Formula & Symmetry & measured & Theory & Remark & Result \\
\hline
zircon-type CrNdO4 & - & - & r2SCAN+U & 4f levels left out & E_above_hull 0.0 meV/atom; crystal density 5.02 g/cm3; net magnetic moment excluding 4f moments 0.00 μB per formula unit \\
OsCs2O4 & Cmcm & - & r2SCAN+rVV10 & - & E_above_hull 58 meV/atom; cohesive energy of the solid 4.59 eV per atom; crystal density 5.16 g/cm3; formation energy with SOC -1.516 eV per atom \\
FeScAs2O8 & I-4m2 & - & r2SCAN+U & - & E_above_hull 54 meV/atom; crystal density 4.69 g/cm3 \\
Ta2NiO6 & Pbcn & - & r2SCAN+U & - & E_above_hull 0.0 meV/atom; crystal density 8.50 g/cm3; formation energy with SOC -2.791 eV per atom \\
HfDy2Cs2S6 & C2/m & - & r2SCAN+rVV10 & 4f levels left out & E_above_hull 0.0 meV/atom; crystal density 4.96 g/cm3; formation energy with SOC -2.095 eV per atom \\
Yb6BaSi7O24 & P21/m & - & DFT-r2SCAN & - & E_above_hull 0.0 meV/atom; cohesive energy of the solid 6.33 eV per atom; crystal density 5.93 g/cm3; formation energy with SOC -3.318 eV per atom \\
C15H9NO6 & P21/m & - & r2SCAN+rVV10 & - & E_above_hull 413 meV/atom; cohesive energy of the solid 5.29 eV per atom; crystal density 1.55 g/cm3 \\
NiZnO2 & R-3m & - & r2SCAN+U & - & E_above_hull 61 meV/atom; crystal density 6.86 g/cm3 \\
Li4PbO4 & Cmcm & density 4.98 g/cm³ (orthorhombic) & DFT-r2SCAN & - & E_above_hull 0.0 meV/atom; cohesive energy of the solid 4.02 eV per atom; crystal density 5.08 g/cm3; formation energy with SOC -1.721 eV per atom \\
MoNaSiO5 & C2/c & - & r2SCAN+U & - & E_above_hull 44 meV/atom; crystal density 3.96 g/cm3 \\
Cs2LiFeBr6 & Fm-3m & - & r2SCAN+U+rVV10 & - & E_above_hull 12 meV/atom; crystal density 4.48 g/cm3 \\
Cm2Cl3 & C2/m & - & r2SCAN+rVV10 & - & E_above_hull 40 meV/atom; cohesive energy of the solid 4.51 eV per atom; crystal density 7.37 g/cm3; net magnetisation 0.00 μB per formula unit; formation energy with SOC -2.035 eV per atom \\
FeMg30CuO32 & P4/mmm & - & r2SCAN+U & - & E_above_hull 20 meV/atom; crystal density 3.78 g/cm3 \\
PbSbO2I & Cmcm & - & DFT-r2SCAN & - & E_above_hull 0.0 meV/atom; cohesive energy of the solid 3.69 eV per atom; crystal density 7.29 g/cm3; formation energy with SOC -1.151 eV per atom \\
YTaCo2Sb2 & Pmn21 & - & DFT-r2SCAN & - & E_above_hull 86 meV/atom; cohesive energy of the solid 4.98 eV per atom; crystal density 9.20 g/cm3; formation energy with SOC -0.536 eV per atom \\
Ru2MgSr3O9 & P-3m1 & - & DFT-r2SCAN & - & E_above_hull 0.0 meV/atom; cohesive energy of the solid 5.36 eV per atom; crystal density 5.76 g/cm3 \\
Cs2MnSnS4 & Fddd & - & r2SCAN+rVV10 & - & E_above_hull 18 meV/atom; cohesive energy of the solid 3.73 eV per atom; crystal density 3.67 g/cm3; formation energy with SOC -1.129 eV per atom \\
C5H10N3O4P & P-1 & - & r2SCAN+rVV10 & - & E_above_hull 126 meV/atom; cohesive energy of the solid 4.63 eV per atom; crystal density 1.69 g/cm3 \\
BrF5 & Cmc21 & density 3.09 g/cm³ (212 K) & r2SCAN+rVV10 & - & E_above_hull 6 meV/atom; cohesive energy of the solid 2.02 eV per atom; crystal density 3.39 g/cm3 \\
K3Pr2SmSe6 & C2/m & - & r2SCAN+rVV10 & 4f levels left out & E_above_hull 1 meV/atom; crystal density 4.64 g/cm3 \\
CoNa6Se4 & P63mc & - & DFT-r2SCAN & - & E_above_hull 0.0 meV/atom; cohesive energy of the solid 3.04 eV per atom; crystal density 3.22 g/cm3 \\
K6Si2O7 & P21/c & - & DFT-r2SCAN & - & E_above_hull 0.0 meV/atom; cohesive energy of the solid 4.66 eV per atom; crystal density 2.63 g/cm3 \\
InP & P42/mnm & InP (F-43m): cohesive energy 158.6 kcal/mol; InP (zincblende, F-43m): density 4.8 g/cm³ & r2SCAN+rVV10 & - & E_above_hull 79 meV/atom; cohesive energy of the solid 3.37 eV per atom; crystal density 4.51 g/cm3 \\
UTl2GeSe4 & P2/m & - & r2SCAN+rVV10 & - & E_above_hull 27 meV/atom; cohesive energy of the solid 4.01 eV per atom; crystal density 7.64 g/cm3; formation energy with SOC -0.774 eV per atom \\